Computed values

According to r²SCAN, NiPt3Si8 in Pm-3m (-1.2% biaxial strain in the (110) plane) (remark: doubtful) has an elastic strain energy of 2.186 meV atom⁻¹.
At the r²SCAN level, ordered BaS0.25Se0.75 in Cmmm (+1.2% (100) biaxial strain) shows an elastic strain energy of 2.410 meV atom⁻¹ and a mean in-plane stress σ∥ (positive = tensile) of 0.885 GPa.
At the GGA-PBEsol level, GaAlB3N5 in R3m (+0.75% (0001) biaxial strain) shows an elastic strain energy of 1.682 meV atom⁻¹ and a mean in-plane stress σ∥ (positive = tensile) of 4.527 GPa.
At the TPSS level, FeB in Cmcm (+1.5% strain along [010], no Poisson relaxation) (remark: doubtful) shows an elastic strain energy of 2.293 meV atom⁻¹ and a stress along the uniaxial loading direction (positive for tension) of 6.562 GPa.
At the PET-OMAD-S (machine-learned potential) level, 33R-SiC in R3m (-1.2% biaxial strain in the (10-10) plane) shows an elastic strain energy of 4.970 meV atom⁻¹ and a mean in-plane stress σ∥ (positive = tensile) of -6.535 GPa.
According to GGA-PBEsol, KNa2Sb in Fm-3m (+0.8% (001) biaxial strain) has an elastic strain energy of 0.256 meV atom⁻¹ and a mean in-plane stress σ∥ (positive = tensile) of 0.273 GPa.
At the r²SCAN level, BaCaZnBi2 in Cmc2_1 ((001)-plane biaxial strain: +1.5%, cell clamped out of plane) shows an elastic strain energy of 4.438 meV atom⁻¹ and a mean in-plane stress σ∥ (positive = tensile) of 1.377 GPa.
According to GGA-PBEsol, CdHg2Zn2Se5 in I-4m2 (+1% biaxial strain in the (001) plane) has an elastic strain energy of 0.824 meV atom⁻¹ and a mean in-plane stress σ∥ (positive = tensile) of 0.505 GPa.